First-principles data

With r²SCAN, we obtain for FeSi5 (I4/mcm) a D(E) averaged from about 0.4 eV below to about 0.4 eV above EF of 0.452 states/eV per atom, a modulus of rigidity (Hill average) of 58.96 GPa, an E_Hill of 156.1 GPa, a C11 of 274.2 GPa, a C12 of 74.33 GPa and a C13 of 69.86 GPa.

Calculations on an arsenic dopant on a tellurium site (site 1 of 4) in ZrSeTe (Cm) (sublattice concentration 1/12) with rVV10 yield a D(E) averaged from about 0.4 eV below to about 0.4 eV above EF of 0.229 states/eV per atom.

With N12, we obtain for Zr4RhGa (P4/mcc) a D(E) averaged from about 0.4 eV below to about 0.4 eV above EF of 1.258 states/eV per atom.

With PBEsol, we obtain for a neutral Y-on-Sc antisite (site 2 of 3) in YSc5S6 (C2/m) (36-atom cell) a D(E) averaged from about 0.4 eV below to about 0.4 eV above EF of 0.502 states/eV per atom.